First-principles data

compound  space group  method  result
WC-type chromium monocarbide  -  r2SCAN meta-GGA  bare conduction-electron plasma energy Ep 3.87 eV; smallest principal value of unscreened ħω_p 3.65 eV; energy of the lowest plasmon mode 13.15 eV; interband transition threshold 0.33 eV; absorptance averaged over the solar spectrum in the opaque limit 43 %; visible transmittance T_vis at a film thickness of 10 nm 12 %
RhPd2Bi4  #12  r2SCAN meta-GGA  bare conduction-electron plasma energy Ep 4.89 eV; smallest principal value of unscreened ħω_p 4.01 eV; energy of the lowest plasmon mode 15.55 eV; localised surface plasmon Q factor (−ε1/ε2) for 633 nm light 0.59; absorptance averaged over the solar spectrum in the opaque limit 32 %; visible transmittance T_vis at a film thickness of 10 nm 23 %
Mo2AlB2  #127  r2SCAN meta-GGA  bare conduction-electron plasma energy Ep 4.44 eV; smallest principal value of unscreened ħω_p 3.74 eV; energy of the lowest plasmon mode 23.31 eV; absorptance averaged over the solar spectrum in the opaque limit 50 %; visible transmittance T_vis at a film thickness of 10 nm 19 %; width of the photon-energy range with hyperbolic dispersion 0.00 eV
La2AgAu  #26  r2SCAN meta-GGA  bare conduction-electron plasma energy Ep 2.46 eV; smallest principal value of unscreened ħω_p 2.23 eV; energy of the lowest plasmon mode 11.02 eV; localised surface plasmon Q factor (−ε1/ε2) for 633 nm light 0.61; absorptance averaged over the solar spectrum in the opaque limit 39 %; visible transmittance T_vis at a film thickness of 10 nm 39 %